We ran r2SCAN meta-GGA on TiVGa [P4/nmm, no. 129] and found that its mean interband ε″ (800–2500 nm) is 30.
When TaRh₃ [R3̄m, no. 166] is calculated with r2SCAN meta-GGA, the mean interband ε″ (800–2500 nm) is 40.
When Fe₂Rh₃Pt₂ [Cmmm, no. 65] is calculated with r2SCAN meta-GGA, the mean interband ε″ (800–2500 nm) is 82.
We ran r2SCAN meta-GGA on Ti₄Co₅Ga [P4/mmm, no. 123] and found that its mean interband ε″ (800–2500 nm) is 19.
We ran r2SCAN meta-GGA on LaCuGa₃ [I4̄m2, no. 119] and found that its mean interband ε″ (800–2500 nm) is 28.
We ran r2SCAN meta-GGA on LaNi₃Al₉ [R32, no. 155] and found that its mean interband ε″ (800–2500 nm) is 20.
When CuAg₆Zn₅ [Immm, no. 71] is calculated with r2SCAN meta-GGA, the mean interband ε″ (800–2500 nm) is 8.0.
When LaRu3Si7 [R-3c] is calculated with r2SCAN meta-GGA, the mean interband ε″ (800–2500 nm) is 26.
We ran r2SCAN meta-GGA on Sc₄CS₂ [Cmmm, no. 65] and found that its mean interband ε″ (800–2500 nm) is 17.
We ran r2SCAN meta-GGA on Zr₆BBi₂ [P6̄2m, no. 189] and found that its mean interband ε″ (800–2500 nm) is 34.
We ran r2SCAN meta-GGA on Hf6MnZn5 [Immm] and found that its mean interband ε″ (800–2500 nm) is 28.
We ran r2SCAN meta-GGA on YNiRu₂C [P4/mmm, no. 123] and found that its mean interband ε″ (800–2500 nm) is 23.
We ran r2SCAN meta-GGA on Sr2Pd3AuSi4 [P-4m2] and found that its mean interband ε″ (800–2500 nm) is 24.
We ran r2SCAN meta-GGA on Hf₆MoIn₅ [Cmmm, no. 65] and found that its mean interband ε″ (800–2500 nm) is 35.
When La₃Pd₅Si [Imma, no. 74] is calculated with r2SCAN meta-GGA, the mean interband ε″ (800–2500 nm) is 36.
We ran r2SCAN meta-GGA on MgCuSi [C2/m, no. 12] and found that its mean interband ε″ (800–2500 nm) is 21.